First-principles data

Compound & Symmetry & Functional & Result \\
\hline
Cs$_5$PtAs$_2$ & P6$_3$/mmc & r2SCAN+rVV10 & orbital-resolved DOS at E$_F$ for Pt 5d (eV⁻¹ per Pt atom) 1.22; orbital-resolved DOS at E$_F$ for As 4s (eV⁻¹ per As atom) 0.005; orbital-resolved DOS at E$_F$ for As 4p (eV⁻¹ per As atom) 1.21 \\
Y$_4$Ni$_2$SnGe$_4$ & C2/m & r2SCAN & orbital-resolved DOS at E$_F$ for Y 4d (eV⁻¹ per Y atom) 0.45; orbital-resolved DOS at E$_F$ for Ni 3d (eV⁻¹ per Ni atom) 0.51; orbital-resolved DOS at E$_F$ for Sn 5s (eV⁻¹ per Sn atom) 0.20; orbital-resolved DOS at E$_F$ for Sn 5p (eV⁻¹ per Sn atom) 0.17; orbital-resolved DOS at E$_F$ for Ge 4s (eV⁻¹ per Ge atom) 0.025; orbital-resolved DOS at E$_F$ for Ge 4p (eV⁻¹ per Ge atom) 0.26 \\
Ca$_2$AgZnN & P2$_1$/m & r2SCAN & orbital-resolved DOS at E$_F$ for Ca 3d (eV⁻¹ per Ca atom) 0.27; orbital-resolved DOS at E$_F$ for Ag 4d (eV⁻¹ per Ag atom) 0.016; orbital-resolved DOS at E$_F$ for Zn 3d (eV⁻¹ per Zn atom) 0.006; orbital-resolved DOS at E$_F$ for N 2p (eV⁻¹ per N atom) 0.15 \\
Mg$_2$Ag$_7$In$_2$ & Imm2 & r2SCAN & orbital-resolved DOS at E$_F$ for Ag 4d (eV⁻¹ per Ag atom) 0.038; orbital-resolved DOS at E$_F$ for In 5s (eV⁻¹ per In atom) 0.075; orbital-resolved DOS at E$_F$ for In 5p (eV⁻¹ per In atom) 0.65 \\
ordered Zr$_{0.5}$Ti$_{0.5}$Mn$_2$ & C2/m & r2SCAN & orbital-resolved DOS at E$_F$ for Zr 4d (eV⁻¹ per Zr atom) 0.50; orbital-resolved DOS at E$_F$ for Ti 3d (eV⁻¹ per Ti atom) 0.57; orbital-resolved DOS at E$_F$ for Mn 3d (eV⁻¹ per Mn atom) 0.34 \\